First-principles data

- Sr2CaWO6 [P21/c], electrons: HSE06+SOC 300 K Seebeck coefficient when doped to 1e+18 carriers per cubic centimeter -543 μV K⁻¹, 300 K Seebeck coefficient when doped to 1e+19 carriers per cubic centimeter -350 μV K⁻¹, 300 K Seebeck coefficient when doped to 1e+20 carriers per cubic centimeter -186 μV K⁻¹, 300 K Seebeck coefficient when doped to 1e+21 carriers per cubic centimeter -87 μV K⁻¹
- Rb3AlO3 [C2/m], holes: HSE06+SOC (remark: The holes are so heavy that they may hop rather than move in bands, which the calculation assumes) 300 K Seebeck coefficient when doped to 1e+18 carriers per cubic centimeter 686 μV K⁻¹, 300 K Seebeck coefficient when doped to 1e+19 carriers per cubic centimeter 488 μV K⁻¹, 300 K Seebeck coefficient when doped to 1e+20 carriers per cubic centimeter 296 μV K⁻¹, 300 K Seebeck coefficient when doped to 1e+21 carriers per cubic centimeter 139 μV K⁻¹
- wurtzite CdSe, conduction-band electrons: HSE06+SOC 300 K Seebeck coefficient when doped to 1e+18 carriers per cubic centimeter -221 μV K⁻¹, 300 K Seebeck coefficient when doped to 1e+19 carriers per cubic centimeter -75 μV K⁻¹
- Zn4InAs3 [R-3m], conduction-band electrons: HSE06+SOC 300 K Seebeck coefficient when doped to 1e+18 carriers per cubic centimeter -6 μV K⁻¹, 300 K Seebeck coefficient when doped to 1e+20 carriers per cubic centimeter -7 μV K⁻¹, 300 K Seebeck coefficient when doped to 1e+21 carriers per cubic centimeter -12 μV K⁻¹
- AgHg2InTe4 [I-42m], holes: r2SCAN+SOC (remark: The undoped crystal's own electrons and holes change the coefficient by 10 μV/K or more up to 10¹⁹ per cm³ at 300 K, up to 10¹⁹ at 600 K and up to 10²⁰ at 900 K, and the second set's often at heavier doping and lower temperature too. Those values, of which some even have their sign reversed, hang on the gap, and on giving electrons and holes the same relaxation time. r2SCAN usually makes a gap too narrow. HSE06 gives these bands a gap of 0.25 eV) 300 K Seebeck coefficient when doped to 1e+18 carriers per cubic centimeter -23 μV K⁻¹, 300 K Seebeck coefficient when doped to 1e+19 carriers per cubic centimeter 192 μV K⁻¹, 300 K Seebeck coefficient when doped to 1e+20 carriers per cubic centimeter 93 μV K⁻¹, 300 K Seebeck coefficient when doped to 1e+21 carriers per cubic centimeter 30 μV K⁻¹
- ilmenite-type ZnSnO3, conduction-band electrons: HSE06+SOC 300 K Seebeck coefficient when doped to 1e+18 carriers per cubic centimeter -311 μV K⁻¹, 300 K Seebeck coefficient when doped to 1e+19 carriers per cubic centimeter -134 μV K⁻¹, 300 K Seebeck coefficient when doped to 1e+20 carriers per cubic centimeter -35 μV K⁻¹
- Mg2ScNbO6 [R3], p-type conduction: r2SCAN+SOC 300 K Seebeck coefficient when doped to 1e+18 carriers per cubic centimeter 685 μV K⁻¹, 300 K Seebeck coefficient when doped to 1e+19 carriers per cubic centimeter 488 μV K⁻¹, 300 K Seebeck coefficient when doped to 1e+20 carriers per cubic centimeter 299 μV K⁻¹, 300 K Seebeck coefficient when doped to 1e+21 carriers per cubic centimeter 153 μV K⁻¹
- Ca6Si2O [Fm-3m], electrons: HSE06+SOC 300 K Seebeck coefficient when doped to 1e+18 carriers per cubic centimeter -368 μV K⁻¹, 300 K Seebeck coefficient when doped to 1e+19 carriers per cubic centimeter -182 μV K⁻¹, 300 K Seebeck coefficient when doped to 1e+20 carriers per cubic centimeter -57 μV K⁻¹
- half-Heusler YPdBi, p-type conduction: r2SCAN+SOC (remark: The undoped crystal's own electrons and holes change the coefficient by 10 μV/K or more up to 10¹⁹ per cm³ at 300 K, up to 10²⁰ at 600 K and up to 10²⁰ at 900 K, and the second set's often at heavier doping and lower temperature too. Those values, of which some even have their sign reversed, hang on the gap, and on giving electrons and holes the same relaxation time. HSE06 gives these bands a gap of 0.12 eV) 300 K Seebeck coefficient when doped to 1e+18 carriers per cubic centimeter 32 μV K⁻¹, 300 K Seebeck coefficient when doped to 1e+19 carriers per cubic centimeter 109 μV K⁻¹, 300 K Seebeck coefficient when doped to 1e+20 carriers per cubic centimeter 60 μV K⁻¹
- Cd2Os(CN)6 [P-31m], p-type conduction: r2SCAN+SOC 300 K Seebeck coefficient when doped to 1e+18 carriers per cubic centimeter 527 μV K⁻¹, 300 K Seebeck coefficient when doped to 1e+19 carriers per cubic centimeter 331 μV K⁻¹, 300 K Seebeck coefficient when doped to 1e+20 carriers per cubic centimeter 158 μV K⁻¹, 300 K Seebeck coefficient when doped to 1e+21 carriers per cubic centimeter 67 μV K⁻¹
- Mg2CdZn2S5 [I-4m2], p-type conduction: HSE06+SOC 300 K Seebeck coefficient when doped to 1e+18 carriers per cubic centimeter 632 μV K⁻¹, 300 K Seebeck coefficient when doped to 1e+19 carriers per cubic centimeter 434 μV K⁻¹, 300 K Seebeck coefficient when doped to 1e+20 carriers per cubic centimeter 240 μV K⁻¹, 300 K Seebeck coefficient when doped to 1e+21 carriers per cubic centimeter 79 μV K⁻¹
- Ge2TeS2 [Cc], holes: HSE06+SOC 300 K Seebeck coefficient when doped to 1e+18 carriers per cubic centimeter 525 μV K⁻¹, 300 K Seebeck coefficient when doped to 1e+19 carriers per cubic centimeter 329 μV K⁻¹, 300 K Seebeck coefficient when doped to 1e+20 carriers per cubic centimeter 156 μV K⁻¹, 300 K Seebeck coefficient when doped to 1e+21 carriers per cubic centimeter 60 μV K⁻¹